FeGa2O4 in I41/amd by r²SCAN+U → unit cell volume 296.2 Å³, number of formula units Z 4, volume per atom 10.58 Å³
UIrAl in P-62m by N12 → unit cell volume 165.7 Å³, number of atoms in the cell 9, volume per atom 18.41 Å³
Ge2Te in Cmcm by r²SCAN+rVV10 → unit cell volume 333.5 Å³, number of atoms in the cell 12
2H-SnS₂ in P3̄m1 by PBEsol+D3(BJ) → unit cell volume (Z = 1) 63.41 Å³, volume per atom 21.14 Å³
Si₂O(SO₄)₃ in Ia3̄ by DFT-r2SCAN → unit cell volume (Z = 8) 2344 Å³
ordered Cd₀.₇₅Hg₀.₂₅Se₀.₅S₀.₂₅Te₀.₂₅ in Cm by r²SCAN+D3(BJ)-ATM → unit cell volume (16 atoms) 466.8 Å³
Ti₃TaSi₄ in Pmmm by PET-OMAD-S (machine-learned potential) → unit cell volume 116.5 Å³, number of formula units Z 1
V₂RhC in P6₃/mmc by r²SCAN+SOC → unit cell volume (8 atoms) 90.89 Å³
Cu5O4F in P-1 by DFT-r2SCAN → unit cell volume (20 atoms) 224.8 Å³
In₂BN₃ in P3m1 by LAK → unit cell volume 155.0 Å³, number of formula units Z 2, volume per atom 12.92 Å³
SrLaF₄ in P4/mmm by DFT-r2SCAN → unit cell volume 98.94 Å³, number of atoms in the cell 6
Ba2OTe in P4/nmm by GAM → unit cell volume 274.3 Å³, number of atoms in the cell 8
La4CuAg2In in R-3m by BEEF-vdW → unit cell volume (hexagonal axes) 684.1 Å³, number of atoms in the cell 24
CaPd₂Au₄ in I4/mmm by PET-MAD-S 1.6 (machine-learned potential) → unit cell volume (14 atoms) 262.4 Å³
Li2HfZn2In in I4/mmm by DFT-r2SCAN → unit cell volume (24 atoms) 401.1 Å³
AgAu5TaNbS8 in P-4m2 by r²SCAN-L → unit cell volume (16 atoms) 430.7 Å³
Tl4Pm3BiS8 in R-3m by r²SCAN+rVV10 → unit cell volume (hexagonal axes) 1302 Å³, number of formula units Z 3
Li₄ZrS₃O in Cmc2₁ by DFT-PBE → unit cell volume (Z = 4) 638.5 Å³
GeSi₈C in Imm2 by DFT-PBE → unit cell volume 368.1 Å³, number of formula units Z 2
rutile MgF₂ in P4₂/mnm by PET-OMat-S (machine-learned potential) → unit cell volume (Z = 2) 68.16 Å³
MgFe4O7 in C2/c by DFT-HSE06 → unit cell volume (48 atoms) 614.4 Å³, volume per atom 12.80 Å³
ZrCdGa₂ in P4/mmm by BEEF-vdW → unit cell volume (Z = 1) 75.73 Å³
NaFe₂GeN in Cmcm by DFT-r2SCAN → unit cell volume 277.6 Å³, number of formula units Z 4
Ti3Pd3Ge2Si in Imm2 by DFT-r2SCAN → unit cell volume (18 atoms) 307.5 Å³
ordered Zn₀.₂₅Cd₀.₇₅Se in P4̄3m by PBE+D3(BJ) → unit cell volume 214.0 Å³, number of atoms in the cell 8
LiScPdGe in P4̄3m by PET-OMat-S (machine-learned potential) → unit cell volume (Z = 4) 265.7 Å³
SnGe₇Si₄ in Cm by GFN1-xTB (tight binding) → unit cell volume (Z = 2) 577.6 Å³, volume per atom 24.07 Å³
Pb₄CGe₃ in P3m1 by DFT-PBEsol → unit cell volume (8 atoms) 212.5 Å³
Au₅Sn in P1̄ by DFT-PBEsol → unit cell volume 107.7 Å³, number of atoms in the cell 6
C₂HgN₂ in I4̄2d by HSE06+D3 → unit cell volume (40 atoms) 835.8 Å³, volume per atom 20.89 Å³
Ag2BiNbO6 in R3 by DFT-r2SCAN → unit cell volume (hexagonal axes) 423.3 Å³, number of formula units Z 3
CaPd₃As₂ in C2/m by DFT-r2SCAN → unit cell volume (Z = 6) 648.4 Å³, volume per atom 18.01 Å³